Simulation summary

| Compound | Symmetry | Theory | Result |
|---|---|---|---|
| PuVO$_3$ | No. 2 | r2SCAN+U | hole effective mass m$_h$* at 18° to the [110] axis 26 m₀ |
| Tl$_4$Ca$_3$F$_{10}$ | No. 139 | r2SCAN | in-plane (ab) hole effective mass 1.6 m₀ |
| K2TlGa3F12 | R-3m | r2SCAN | in-plane (ab) hole effective mass 5.3 m₀; effective hole mass along the crystallographic c axis 19 m₀ |
| Pb$_2$Al$_2$Si$_2$O$_9$ | No. 60 | r2SCAN | hole mass along the b-axis 2.4 m₀; effective hole mass along the crystallographic c axis 3.5 m₀; a-axis hole effective mass 5.3 m₀ |